Simulation summary

- V3Re5 (space group P4/mmm, #123): PBEsol cell volume V 110.8 Å³, number of formula units Z 1
- V2Ni9Si (space group P4/mmm, #123): r²SCAN cell volume V (Z = 1) 129.0 Å³
- Sc2CuAl (space group Amm2): vdW-DF3-opt2 cell volume V 148.7 Å³, number of atoms in the cell 8
- In3Ga2AlN6 (space group P3m1, #156): PBEsol cell volume V (Z = 1) 158.9 Å³
- cubic Laves phase TiCo2: SevenNet-0 (machine-learned potential) cell volume V 294.2 Å³, number of atoms in the cell 24
- BaTi2ZrO6 (space group P4/mmm, #123): PBEsol cell volume V 116.9 Å³, number of formula units Z 1
- Mg2Br3I (space group P3m1, #156): LDA cell volume V 160.7 Å³, number of atoms in the cell 6
- MgHg3Se4 (space group P-43m, #215): r²SCAN cell volume V (8 atoms) 229.5 Å³, volume per atom 28.69 Å³